First-principles data

Q: What does PBEsol give for rock-salt NaBr in Fm-3m?
A: The volume of the unit cell is 209.0 Å³ and the number of formula units Z is 4.

Task: estimate the r2SCAN result for Ba2C in Fm-3m, no. 225.
Answer: unit-cell volume 345.2 Å³, number of atoms in the cell 12 and volume per atom 28.77 Å³

Q: What does r2SCAN give for Zr2CB in P-3m1?
A: The cell volume is 55.38 Å³ and the number of atoms in the cell is 4.

Task: estimate the PBE result for Mg2SSe in P3m1.
Answer: volume of the unit cell 199.3 Å³ and number of formula units Z 2